{"compound": "GaHfCl5", "space_group": "No. 15", "method": "r²SCAN+rVV10", "Ga-site Vzz [×10²¹ V/m²]": 1.91, "gallium electric field gradient (EFG) asymmetry parameter": 0.18, "absolute value of the nuclear quadrupole coupling constant of gallium [MHz]": 7.89, "highest nuclear quadrupole resonance frequency of gallium [MHz]": 3.97, "Hf-site Vzz [×10²¹ V/m²]": 29.9, "hafnium electric field gradient (EFG) asymmetry parameter": 0.46}
{"compound": "Eu2NH", "space_group": "R-3m", "method": "r2SCAN meta-GGA", "Eu-site Vzz [×10²¹ V/m²]": 3.28, "europium electric field gradient (EFG) asymmetry parameter": 0.00, "absolute value of the nuclear quadrupole coupling constant of europium [MHz]": 71.6, "highest nuclear quadrupole resonance frequency of europium [MHz]": 21.5, "N-site Vzz [×10²¹ V/m²]": 0.64, "nitrogen electric field gradient (EFG) asymmetry parameter": 0.00}
{"compound": "Tl2CoF4", "space_group": "No. 12", "method": "r²SCAN+U", "Tl-site Vzz [×10²¹ V/m²]": -2.70, "thallium electric field gradient (EFG) asymmetry parameter": 0.27, "Co-site Vzz [×10²¹ V/m²]": 9.58, "cobalt electric field gradient (EFG) asymmetry parameter": 0.16, "absolute value of the nuclear quadrupole coupling constant of cobalt [MHz]": 97.3, "highest nuclear quadrupole resonance frequency of cobalt [MHz]": 20.8}
{"compound": "FeIr2", "space_group": "No. 139", "method": "r2SCAN meta-GGA", "Fe-site Vzz [×10²¹ V/m²]": -2.02, "iron electric field gradient (EFG) asymmetry parameter": 0.90}
{"compound": "NbNiAl", "space_group": "Imma", "method": "r2SCAN meta-GGA", "Nb-site Vzz [×10²¹ V/m²]": -2.06, "niobium electric field gradient (EFG) asymmetry parameter": 0.32, "absolute value of the nuclear quadrupole coupling constant of niobium [MHz]": 16.0, "highest nuclear quadrupole resonance frequency of niobium [MHz]": 2.64, "Ni-site Vzz [×10²¹ V/m²]": 1.92, "nickel electric field gradient (EFG) asymmetry parameter": 0.87}
{"compound": "CaNb2Rh3", "space_group": "No. 123", "method": "r2SCAN meta-GGA", "Ca-site Vzz [×10²¹ V/m²]": -4.35, "calcium electric field gradient (EFG) asymmetry parameter": 0.00, "absolute value of the nuclear quadrupole coupling constant of calcium [MHz]": 4.29, "highest nuclear quadrupole resonance frequency of calcium [MHz]": 0.919, "Nb-site Vzz [×10²¹ V/m²]": 2.01, "niobium electric field gradient (EFG) asymmetry parameter": 0.00}
{"compound": "CdReO4I", "space_group": "No. 12", "method": "r2SCAN meta-GGA", "I-site Vzz [×10²¹ V/m²]": -37.5, "iodine electric field gradient (EFG) asymmetry parameter": 0.38, "absolute value of the nuclear quadrupole coupling constant of iodine [MHz]": 625, "highest nuclear quadrupole resonance frequency of iodine [MHz]": 182}
{"compound": "NbPt9Ga2", "space_group": "P4/mmm", "method": "r2SCAN meta-GGA", "Nb-site Vzz [×10²¹ V/m²]": 1.21, "niobium electric field gradient (EFG) asymmetry parameter": 0.00, "absolute value of the nuclear quadrupole coupling constant of niobium [MHz]": 9.39, "highest nuclear quadrupole resonance frequency of niobium [MHz]": 1.57, "Ga-site Vzz [×10²¹ V/m²]": 0.50, "gallium electric field gradient (EFG) asymmetry parameter": 0.00}
{"compound": "C8H20Cl3NPd", "space_group": "No. 12", "method": "r²SCAN+rVV10", "N-site Vzz [×10²¹ V/m²]": 0.28, "nitrogen electric field gradient (EFG) asymmetry parameter": 0.87, "absolute value of the nuclear quadrupole coupling constant of nitrogen [MHz]": 0.137, "highest nuclear quadrupole resonance frequency of nitrogen [MHz]": 0.133}
{"compound": "ZnNi2O3(O2)", "space_group": "No. 59", "method": "r²SCAN+U+rVV10", "Zn-site Vzz [×10²¹ V/m²]": 12.2, "zinc electric field gradient (EFG) asymmetry parameter": 0.80, "absolute value of the nuclear quadrupole coupling constant of zinc [MHz]": 35.9, "highest nuclear quadrupole resonance frequency of zinc [MHz]": 9.83, "Ni-site Vzz [×10²¹ V/m²]": 3.77, "nickel electric field gradient (EFG) asymmetry parameter": 0.36}
{"compound": "CsAu3Si", "space_group": "C2/m", "method": "r2SCAN meta-GGA", "Cs-site Vzz [×10²¹ V/m²]": -11.9, "cesium electric field gradient (EFG) asymmetry parameter": 0.12, "absolute value of the nuclear quadrupole coupling constant of cesium [MHz]": 0.987, "highest nuclear quadrupole resonance frequency of cesium [MHz]": 0.211, "Si-site Vzz [×10²¹ V/m²]": 2.89, "silicon electric field gradient (EFG) asymmetry parameter": 0.48}
{"compound": "PuTcF7", "space_group": "No. 4", "method": "r²SCAN+U", "Tc-site Vzz [×10²¹ V/m²]": 1.11, "technetium electric field gradient (EFG) asymmetry parameter": 0.57, "absolute value of the nuclear quadrupole coupling constant of technetium [MHz]": 3.45, "highest nuclear quadrupole resonance frequency of technetium [MHz]": 0.560}